First-principles data

Ba3Y2P4 (space group C2/c) was studied in DFT (r2SCAN), where its calculated minimum direct energy gap equals 1.06 eV.
Within DFT (r2SCAN), LaPt2Ga3 (space group Cmcm) is found to have an EFG V_zz (La) of -9.23 ×10²¹ V/m², a magnitude of the La quadrupole coupling constant of 46.0 MHz and a highest La NQR frequency of 9.84 MHz.
Within r²SCAN with HSE06 band edges, a nitrogen dopant on an oxygen site (NO) in monoclinic LuNbO4 (space group P2/c) (4g (0.26, 0.44, 0.98), in the defect's most favourable growth limit) (remark: further charges may be stable) is found to have a defect formation energy of the +3 charge state for E_F at the valence band edge of -2.71 eV, a defect formation energy of the +2 charge state for E_F at the valence band edge of -1.17 eV, a defect formation energy of the +1 charge state for E_F at the valence band edge of 0.79 eV, a defect formation energy of the 0 charge state for E_F at the valence band edge of 2.64 eV and a defect formation energy of the -1 charge state for E_F at the valence band edge of 4.43 eV.
Within DFT (r2SCAN), orthorhombic B4Fe5Y2 (space group Fmmm) is found to have a number of electrons in occupied 4d states per Y atom of 2.1, a normalized first moment of the occupied Y 4d projected density of states about E_F of -2.97 eV, a number of electrons in occupied 3d states per Fe atom of 6.8, a normalized first moment of the occupied Fe 3d projected density of states about E_F of -2.52 eV, a number of electrons in occupied 2p states per B atom of 2.7 and a normalized first moment of the occupied B 2p projected density of states about E_F of -3.43 eV.
Within the study of doping limits (r²SCAN, against HSE06's band edges), orthorhombic Ga3InN4 (space group Pmn2_1) is found to have a p-type pinning energy relative to the VBM of 0.05 eV, an n-type Fermi-level limit below E_C of -1.38 eV and a max(n-type doping limit below CBM, p-type doping limit above VBM) of 0.05 eV.
Within DFT (PBEsol), HfVAl6 (space group P4/mmm) is found to have an atomic volume of 15.7 Å³ per atom.
tetragonal BaFe2LaO5 (space group P4/mmm) (in the ferromagnetic phase) was studied in hybrid DFT (HSE06) (remark: doubtful: it includes the strain energy of another functional's geometry), where its enthalpy of formation equals -2.46 eV per atom.
Electrons in cubic AlAs8Ga7 (space group F-43m) was studied in r²SCAN+SOC, where its absolute Seebeck coefficient S(T = 300 K) at doping level N = 1e+18 cm⁻³ equals -156 uV/K, its absolute Seebeck coefficient S(T = 300 K) at doping level N = 1e+19 cm⁻³ equals -49 uV/K and its absolute Seebeck coefficient S(T = 300 K) at doping level N = 1e+20 cm⁻³ equals -69 uV/K.